NdTe(100) (Fm3̄m)/BaO(100) (Fm3̄m) interface by r2SCAN+rVV10 (remark: this method failed a lab check: work of separation) => work of separation 0.500 J/m²
Cr(100) (Im3̄m)/Dy₂O₃(110) (Ia3̄) interface by r2SCAN+rVV10 (remark: this method failed a lab check: work of separation) => work of separation 1.51 J/m²
TaB₂(101̄1) (P6/mmm)/LaZn(110) (Pm3̄m) interface by r2SCAN+rVV10 => work of separation 2.54 J/m², shortest distance across 2.26 Å, contact potential 1.42 eV
Pd(111) (Fm3̄m)/SrBi₂O₄(100) (C2/m) interface by r2SCAN+rVV10 (remark: this method failed a lab check: work of separation) => work of separation 1.04 J/m²
Ni₃Sn₄(100) (C2/m)/Au₂O₃(010) (Fdd2) interface by r2SCAN+rVV10 (remark: this method failed a lab check: work of separation) => work of separation 3.48 J/m²
I4/mmm La2BiO2(103) on P21/m In6S7(001) by r2SCAN+rVV10 (remark: this method failed a lab check: work of separation) => work of separation 0.876 J/m²
Ta₃Al₂C(110) (P4₁32)/Sr₂SnS₄(010) (Ama2) interface by r2SCAN+rVV10 (remark: this method failed a lab check: work of separation) => work of separation 1.96 J/m²
TlAlF₄(001) (P4/mmm)/SnO(001) (P4/nmm) interface by r2SCAN+rVV10 => work of separation 0.19 J/m², shortest distance across 3.77 Å, interface dipole -0.07 eV
Cmcm La3TaO7(001) on F-43m ZrCoBi(110) by r2SCAN+rVV10 => work of separation 1.67 J/m², shortest distance across 1.98 Å, interface dipole -0.49 eV
Fm-3m CaF2(111) on R-3m RbHoS2(0001) by r2SCAN+rVV10 => work of separation 0.214 J/m², shortest distance across 3.07 Å, interface dipole 0.644 eV
P63/m Nb3Te4(11-20) on Pnma MoO3(100) by r2SCAN+rVV10 (remark: this method failed a lab check: work of separation) => work of separation 0.762 J/m²
Cs(111) (Im3̄m)/Fe₂O₃(0001) (R3̄c) interface by r2SCAN+rVV10 (remark: this method failed a lab check: work of separation) => work of separation 1.68 J/m²
Cu₂MgSiS₄(110) (Pmn2₁)/ZnSiN₂(100) (Pna2₁) interface by r2SCAN+rVV10 => work of separation 1.03 J/m², shortest distance across 1.88 Å, interface dipole 0.17 eV
TiW(100) (Fd3̄m) [bcc (100)]/W₅Si₃(100) (I4/mcm) interface by r2SCAN+rVV10 => work of separation 3.65 J/m², shortest distance across 2.41 Å, contact potential -0.343 eV
MoS₂(0001) (P6₃/mmc)/Ca₃GeO(011) (Imma) interface by r2SCAN+rVV10 => work of separation 0.90 J/m², shortest distance across 2.85 Å
GeTe(100) (Fm3̄m)/KHoS₂(101̄4) (R3̄m) interface by r2SCAN+rVV10 => work of separation 0.630 J/m², shortest distance across 2.52 Å, interface dipole 1.12 eV
YCu₅(101̄0) (P6/mmm)/Sr₄P₂O(001) (I4/mmm) interface, fit 4 by r2SCAN+rVV10 (remark: this method failed a lab check: work of separation) => work of separation 1.58 J/m²
TiC(100) (Fm3̄m)/LaVO₄(011) (P2₁/c) interface by r2SCAN+rVV10 (remark: this method failed a lab check: work of separation) => work of separation 0.69 J/m²
Cu₂GeTe₃(010) (Imm2)/TeO₂(101) (P4₁2₁2) interface by r2SCAN+rVV10 (remark: this method failed a lab check: work of separation) => work of separation 0.28 J/m²
film of Ni(111) on rhombohedral trifluoride-type AlF₃(112̄0) by r2SCAN+rVV10 (remark: this method failed a lab check: a work of adhesion's change between two substrates) => work of separation 0.30 J/m², work of adhesion (at most twice the metal's surface energy) 0.30 J/m², contact angle 151 degrees
NiSb₂(010) (Pnnm)/Al₂Ge₂O₇(111̄) (C2/c) interface by r2SCAN+rVV10 (remark: this method failed a lab check: work of separation) => work of separation 0.284 J/m²
AgCl(110) (Fm3̄m)/B₆P(011̄2) (R3̄m) interface by r2SCAN+rVV10 => work of separation 1.61 J/m², shortest distance across 1.83 Å, interface dipole 0.0432 eV
CoSi(100) (P2₁3)/Ge(100) (Fd3̄m) interface by r2SCAN+rVV10 (remark: this method failed a lab check: work of separation) => work of separation 2.05 J/m²
film of Au(111) on δ-MoN-type MoN(101̄1) by r2SCAN+rVV10 => work of separation 2.39 J/m², work of adhesion (at most twice the metal's surface energy) 2.39 J/m², contact angle 17 degrees, spacing 2.19 Å
P-4m2 AlGaAs2(100) [zincblende (110)] on R-3m BaTiF6(11-20) by r2SCAN+rVV10 => work of separation 0.280 J/m², shortest distance across 1.83 Å, interface dipole 0.620 eV
ScS(100) (Fm3̄m)/V₃B₄(001) (Immm) interface by r2SCAN+rVV10 => work of separation 2.44 J/m², shortest distance across 2.34 Å, contact potential -1.41 eV
TiSi₂(001) (Fddd)/Fe₃Al₂Si₃(001) (P1̄) interface by r2SCAN+rVV10 (remark: this method failed a lab check: work of separation) => work of separation 3.86 J/m²
Fm-3m CeO2(111) on P41212 TeO2(110) by r2SCAN+rVV10 => work of separation 0.60 J/m², shortest distance across 2.22 Å, interface dipole -0.25 eV
Ge₃N₄(101̄0) (P31c)/BaSnO₃(110) (Pm3̄m) interface by r2SCAN+rVV10 => work of separation 1.69 J/m², shortest distance across 1.83 Å, interface dipole 1.37 eV
SrZrO₃(100) (Pm3̄m)/CsF(100) (Fm3̄m) interface by r2SCAN+rVV10 => work of separation 1.60 J/m², shortest distance across 2.20 Å, interface dipole 1.52 eV
RbGeI₃(110) (Pm3̄m)/AlInN₂(100) (Pmc2₁) [wurtzite (11-20)] interface by r2SCAN+rVV10 => work of separation 0.736 J/m², shortest distance across 1.98 Å, interface dipole 1.36 eV
film of Cu₃Au(111) on molybdenum disilicide-type WSi₂(110) by r2SCAN+rVV10 => work of separation 3.06 J/m², work of adhesion (at most twice the metal's surface energy) 3.06 J/m², contact angle 28 degrees, spacing 2.13 Å